{"compound": "V3Mo5", "space_group": "P4/mmm, no. 123", "method": "PET-OMat-S (machine-learned potential)", "cell volume [Å³]": 118.6, "number of atoms in the cell": 8}
{"compound": "Ba2ScSbO3", "space_group": "P4/nmm, no. 129", "method": "r2SCAN+rVV10", "cell volume (Z = 2) [Å³]": 288.0}
{"compound": "Ti4Mo3", "space_group": "C2/m, no. 12", "method": "DFT-PBEsol", "cell volume [Å³]": 218.8, "number of atoms in the cell": 14, "volume per atom [Å³]": 15.63}
{"compound": "Sr3Fe2O4Br2", "space_group": "I4/mmm, no. 139", "method": "HSEsol", "cell volume (22 atoms) [Å³]": 373.3}